Computed values

We ran DFT (r2SCAN) on a neutral niobium vacancy (V_Nb) in monoclinic strontium metaniobate (lattice site 4e, (x, y, z) = (0.48, 0.03, 0.36), at the Nb-rich chemical potential) and found that its energy of formation is 14.0 eV.

We ran hybrid DFT (HSE06) on a neutral hafnium vacancy (V_Hf) (next to 10 Hf and 3 Te) in Hf3Te [P1] (32-atom host supercell, Hf-rich regime) (remark: doubtful: it includes the strain energy of another functional's geometry) and found that its energy of formation is 2.3 eV.

We ran r2SCAN+D3(BJ) on a neutral V vacancy in VSnS3Te [P3m1] (24-atom cell, from the pure elements) (remark: doubtful: the cell, or its vacuum, may be too small for this result) and found that its energy of formation is 3.1 eV.

When a neutral Ag-on-Ni antisite (site 3 of 3) in La2Ni4AgP3 [P-4m2] (30-atom cell, from the pure elements) is calculated with WC (remark: doubtful: it includes the strain energy of another functional's geometry), the energy of formation is 1.3 eV.

When a neutral gallium vacancy (V_Ga) in Ga2Ba4O7 [P21/c] (lattice site 4e, (x, y, z) = (0.07, 0.07, 0.2), at the Ga-rich chemical potential) is calculated with DFT (r2SCAN), the energy of formation is 6.9 eV.

When a neutral aluminum vacancy (V_Al) (next to 8 Al and 4 Cu) in Al6CuIr [P4/mmm] (supercell size: 32 atoms, reference: pure elements) is calculated with DFT (PBEsol), the energy of formation is 0.8 eV.

We ran hybrid DFT (HSE06) on a neutral selenium vacancy (V_Se) in InZnAsSe [R3m] (selenium-rich environment) and found that its energy of formation is 3.2 eV.

When a neutral tungsten vacancy (V_W) in yttrium oxytungstate [P212121] (4a site (0.07, 0.48, 0.06), W-rich conditions) is calculated with DFT (r2SCAN), the energy of formation is 13.9 eV.